{"compound": "Na2Ag2TiS4", "space_group": "I-42m, No. 121", "method": "r2SCAN+rVV10 shifted to the HSE06 gap", "onset of direct absorption at 1 per μm [eV]": 3.01, "theoretical onset above band gap [eV]": 0.28, "onset of direct absorption at 10 per μm [eV]": 3.45, "direct absorption at 589 nm [per μm]": 0.00, "efficiency of an ideal solar cell 0.5 μm thick by direct absorption [%]": 4.1}
{"compound": "GaH2P3O10·2H2O", "space_group": "P2/c, No. 13", "method": "r2SCAN+rVV10 shifted to the HSE06 gap", "onset of direct absorption at 1 per μm [eV]": 7.87, "theoretical onset above band gap [eV]": 0.40, "onset of direct absorption at 10 per μm [eV]": 9.13, "direct absorption at 589 nm [per μm]": 0.00, "efficiency of an ideal solar cell 0.5 μm thick by direct absorption [%]": 0.0}
{"compound": "Ra3CaAm2O9", "space_group": "P-3m1, No. 164", "method": "r2SCAN shifted to the HSE06 gap", "onset of direct absorption at 1 per μm [eV]": 3.12, "theoretical onset above band gap [eV]": 0.14, "onset of direct absorption at 10 per μm [eV]": 3.99, "direct absorption at 589 nm [per μm]": 0.00, "efficiency of an ideal solar cell 0.5 μm thick by direct absorption [%]": 2.2}
{"compound": "RbBeInBr4", "space_group": "P21/m, No. 11", "method": "r2SCAN+rVV10 shifted to the HSE06 gap", "onset of direct absorption at 1 per μm [eV]": 4.61, "theoretical onset above band gap [eV]": 0.33, "onset of direct absorption at 10 per μm [eV]": 4.67, "direct absorption at 589 nm [per μm]": 0.00, "efficiency of an ideal solar cell 0.5 μm thick by direct absorption [%]": 0.0}